First-principles data

r²SCAN run on MnRhZn₆ (space group Fm3̄m) finished: unit cell volume = 434.6 Å³, number of formula units Z = 4
r²SCAN run on BaHf₂N₄Sr (space group P2₁/m) finished: unit-cell volume = 552.3 Å³, number of atoms in the cell = 32
RPBE+D3 run on fluorite-type AuIn₂ finished: volume of the unit cell (Z = 4) = 295.4 Å³
r²SCAN+rVV10 run on Cl₇Cs₃Ge₂ (space group I4/mmm) finished: unit cell volume (Z = 2) = 750.0 Å³